Calculated properties

| Compound | Space group | Functional | Phonon-limited electrical resistivity at 77 K from the Ziman formula [micro-ohm cm] |
|---|---|---|---|
| LuGa3 | Pm-3m | the Boltzmann equation for a metal (r2SCAN, scaled by Ziman's formula, with PBEsol's spin-orbit correction) | 2.38 |